| formula | symmetry | method | cell volume V [Å³] | number of formula units Z | volume per atom [Å³] |
|---|---|---|---|---|---|
| Sc6RuTe2 | P-62m, #189 | PBEsol | 192.1 | 1 | 21.34 |